Computed values

r2SCAN meta-GGA gives NpNi4Zn (F-43m) a total magnetic moment of 0.00 μB per formula unit.

r2SCAN meta-GGA predicts that Mn6FeCo3Ge6 (P312) (remark: another spin order may be lower) has a total magnetic moment of 23.04 μB per formula unit.

HSE06+D3 predicts that Sn₂OF₂ (Amm2) has a total magnetic moment of 0.00 μB per formula unit.

r2SCAN+rVV10 predicts that Cs2Ag2HfS4 (C222) has a total magnetic moment of 0.00 μB per formula unit.

r2SCAN meta-GGA predicts that U₄Co₄ZnAl (P4/m) (remark: the magnetic order is undecided) has a total magnetic moment of 6.55 μB per formula unit.

r2SCAN+rVV10 predicts that MgAl₂Se₄ (Cmmm) has a total magnetic moment of 0.00 μB per formula unit.

r2SCAN meta-GGA gives TiNbSn₂ (P1) a total magnetic moment of 0.00 μB per formula unit.

HSE06 hybrid DFT predicts that NdPtIn (P6̄2m) (remark: other calculations of this phase find no net moment) has a total magnetic moment of 3.39 μB per formula unit.

DFT (PBE) predicts that NdRu2Ga2B (P4/mmm) (remark: 4f moments left out) has a total magnetic moment of 0.00 μB per formula unit.

DFT (PBE) predicts that rhombohedral K₂Sn₂O₃ has a total magnetic moment of 0.00 μB per formula unit.

r2SCAN+rVV10 gives Ba₂MgPoO₆ (Fm3̄m) a total magnetic moment of 0.00 μB per formula unit.

HISS predicts that MnRuCoGa (F4̄3m) (remark: other calculations of this phase find no net moment) has a total magnetic moment of 5.28 μB per formula unit.

r2SCAN+rVV10 gives TiBr (R-3m) a total magnetic moment of 0.00 μB per formula unit.

r2SCAN+U predicts that NbV₂O₆ (P1) has a total magnetic moment of 0.00 μB per formula unit.

r2SCAN meta-GGA gives CsSc2Zr2N5 (P21/m) a total magnetic moment of 0.00 μB per formula unit.

r2SCAN meta-GGA gives wurtzite CdS (P63mc) a total magnetic moment of 0.00 μB per formula unit.